r²SCAN+U gives Ni<sub>2</sub>(SO<sub>4</sub>)<sub>3</sub> (nickel(III) sulfate) [R-3, No. 148] an elastic stiffness C11 of 86.5 GPa, an elastic stiffness C12 of 8.4 GPa, an elastic stiffness C13 of 25.4 GPa, an elastic stiffness C33 of 79.7 GPa, an elastic stiffness C44 of 42.1 GPa and an elastic stiffness C14 of -3.5 GPa.

r²SCAN+rVV10 gives Sn<sub>2</sub>WO<sub>5</sub> [P2<sub>1</sub>/c, No. 14] an elastic stiffness C44 of 18.4 GPa, an elastic stiffness C55 of 26.3 GPa, an elastic stiffness C66 of 5.0 GPa, an elastic stiffness C15 of -10.1 GPa, an elastic stiffness C25 of -5.3 GPa and an elastic stiffness C35 of -12.0 GPa.

r²SCAN+rVV10 gives C<sub>30</sub>H<sub>34</sub>O<sub>2</sub> [P-1, No. 2] an elastic stiffness C44 of 5.4 GPa, an elastic stiffness C55 of 8.6 GPa, an elastic stiffness C66 of 3.5 GPa, an elastic stiffness C14 of 0.3 GPa, an elastic stiffness C15 of -5.7 GPa and an elastic stiffness C16 of 2.6 GPa.

r2SCAN gives Ba2Ni2As2N [C2/m] an elastic stiffness C44 of 26.9 GPa, an elastic stiffness C55 of 29.6 GPa, an elastic stiffness C66 of 33.2 GPa, an elastic stiffness C15 of -3.0 GPa, an elastic stiffness C25 of 9.7 GPa and an elastic stiffness C35 of -5.2 GPa.

r2SCAN gives VCrIr<sub>6</sub> [P-6m2, No. 187] an elastic stiffness C11 of 613 GPa, an elastic stiffness C12 of 186 GPa, an elastic stiffness C13 of 177 GPa, an elastic stiffness C33 of 647 GPa and an elastic stiffness C44 of 155 GPa.

r2SCAN gives Mg<sub>5</sub>Au<sub>6</sub> [Immm, No. 71] an elastic stiffness C11 of 138 GPa, an elastic stiffness C12 of 71.3 GPa, an elastic stiffness C13 of 53.8 GPa, an elastic stiffness C22 of 117 GPa, an elastic stiffness C23 of 83.5 GPa and an elastic stiffness C33 of 125 GPa.

r2SCAN predicts that FePd<sub>5</sub> [Cmmm, No. 65] has an elastic stiffness C11 of 234 GPa, an elastic stiffness C12 of 164 GPa, an elastic stiffness C13 of 159 GPa, an elastic stiffness C22 of 242 GPa, an elastic stiffness C23 of 154 GPa and an elastic stiffness C33 of 236 GPa.

r2SCAN predicts that YCrSe<sub>3</sub> [Pnma, No. 62] has an elastic stiffness C11 of 74.7 GPa, an elastic stiffness C12 of 42.4 GPa, an elastic stiffness C13 of 51.2 GPa, an elastic stiffness C22 of 150 GPa, an elastic stiffness C23 of 40.2 GPa and an elastic stiffness C33 of 151 GPa.

r2SCAN gives PdF4 [Fdd2] an elastic stiffness C11 of 74.4 GPa, an elastic stiffness C12 of 51.3 GPa, an elastic stiffness C13 of 22.4 GPa, an elastic stiffness C22 of 96.0 GPa, an elastic stiffness C23 of 32.5 GPa and an elastic stiffness C33 of 35.9 GPa.

r2SCAN gives Cu<sub>4</sub>Zn<sub>3</sub>Al [I4/mmm, No. 139] an elastic stiffness C11 of 246 GPa, an elastic stiffness C12 of 33.6 GPa, an elastic stiffness C13 of 127 GPa, an elastic stiffness C33 of 153 GPa, an elastic stiffness C44 of 106 GPa and an elastic stiffness C66 of 11.9 GPa.

r²SCAN+rVV10 predicts that C14H18Cl2N2O2 [P-1] has an elastic stiffness C24 of -18.4 GPa, an elastic stiffness C25 of 3.2 GPa, an elastic stiffness C26 of -7.8 GPa, an elastic stiffness C34 of -5.4 GPa, an elastic stiffness C35 of 3.5 GPa and an elastic stiffness C36 of -3.2 GPa.

r2SCAN predicts that Ca<sub>2</sub>NiSn<sub>2</sub> [Pmmn, No. 59] has an elastic stiffness C11 of 107 GPa, an elastic stiffness C12 of 46.2 GPa, an elastic stiffness C13 of 31.0 GPa, an elastic stiffness C22 of 88.2 GPa, an elastic stiffness C23 of 29.1 GPa and an elastic stiffness C33 of 99.4 GPa.

r²SCAN+rVV10 predicts that C<sub>4</sub>H<sub>6</sub>S<sub>4</sub> [P2<sub>1</sub>/c, No. 14] has an elastic stiffness C46 of -4.2 GPa.

r2SCAN gives La<sub>4</sub>MgIn<sub>12</sub> [Im-3m, No. 229] an elastic stiffness C11 of 79.6 GPa, an elastic stiffness C12 of 42.1 GPa and an elastic stiffness C44 of 27.8 GPa.

r²SCAN+rVV10 gives C2H5KN3O3PS2 [P-1] an elastic stiffness C24 of -1.0 GPa, an elastic stiffness C25 of 1.4 GPa, an elastic stiffness C26 of 6.4 GPa, an elastic stiffness C34 of -0.3 GPa, an elastic stiffness C35 of 8.7 GPa and an elastic stiffness C36 of -2.2 GPa.

r2SCAN gives La<sub>6</sub>N<sub>5</sub>F [C2/m, No. 12] an elastic stiffness C44 of 66.4 GPa, an elastic stiffness C55 of 67.5 GPa, an elastic stiffness C66 of 61.6 GPa, an elastic stiffness C15 of -7.2 GPa, an elastic stiffness C25 of 8.0 GPa and an elastic stiffness C35 of 0.5 GPa.

r2SCAN gives Nd<sub>2</sub>HgO<sub>4</sub> [C2/m, No. 12] an elastic stiffness C44 of 31.8 GPa, an elastic stiffness C55 of 48.2 GPa, an elastic stiffness C66 of 54.4 GPa, an elastic stiffness C15 of -35.3 GPa, an elastic stiffness C25 of -19.8 GPa and an elastic stiffness C35 of -13.1 GPa.

r2SCAN predicts that CdSiP<sub>2</sub> (cadmium silicon phosphide) [I-42d, No. 122] has an elastic stiffness C11 of 127 GPa, an elastic stiffness C12 of 59.0 GPa, an elastic stiffness C13 of 67.1 GPa, an elastic stiffness C33 of 110 GPa, an elastic stiffness C44 of 57.9 GPa and an elastic stiffness C66 of 54.1 GPa.

r2SCAN predicts that marcasite-type osmium diphosphide [Pnnm, No. 58] has an elastic stiffness C11 of 451 GPa, an elastic stiffness C12 of 134 GPa, an elastic stiffness C13 of 143 GPa, an elastic stiffness C22 of 575 GPa, an elastic stiffness C23 of 50.8 GPa and an elastic stiffness C33 of 364 GPa.

r2SCAN gives PdGa [P2<sub>1</sub>3, No. 198] an elastic stiffness C11 of 228 GPa, an elastic stiffness C12 of 108 GPa and an elastic stiffness C44 of 54.4 GPa.

r2SCAN predicts that KMgIrH6 [P312] has an elastic stiffness C11 of 84.1 GPa, an elastic stiffness C12 of 34.0 GPa, an elastic stiffness C13 of 13.6 GPa, an elastic stiffness C33 of 43.5 GPa, an elastic stiffness C44 of 10.0 GPa and an elastic stiffness C15 of -4.6 GPa.

r2SCAN gives KHo(CO<sub>3</sub>)<sub>2</sub> [C2/c, No. 15] an elastic stiffness C11 of 104 GPa, an elastic stiffness C12 of 98.6 GPa, an elastic stiffness C13 of 32.6 GPa, an elastic stiffness C22 of 150 GPa, an elastic stiffness C23 of 15.4 GPa and an elastic stiffness C33 of 86.9 GPa.

r2SCAN gives Zr2CoGe [P21/m] an elastic stiffness C11 of 243 GPa, an elastic stiffness C12 of 87.5 GPa, an elastic stiffness C13 of 88.1 GPa, an elastic stiffness C22 of 181 GPa, an elastic stiffness C23 of 121 GPa and an elastic stiffness C33 of 165 GPa.

r²SCAN+rVV10 and r²SCAN gives BaCl<sub>2</sub> (barium chloride) [P-62m, No. 189] an elastic stiffness C11 of 63.5 GPa, an elastic stiffness C12 of 31.9 GPa, an elastic stiffness C13 of 27.8 GPa, an elastic stiffness C33 of 56.4 GPa and an elastic stiffness C44 of 19.6 GPa.